Within EAM (force field), the Fe-Co compound FeCo (R-3m) is found to have a volume of the conventional unit cell (hexagonal axes) of 67.74 Å³, a number of formula units Z of 3 and a volume per atom of 11.29 Å³.
Within DFT (PBEsol), Sc2Au2In3 (C2/m) is found to have a volume of the conventional unit cell (14 atoms) of 298.0 Å³ and a volume per atom of 21.28 Å³.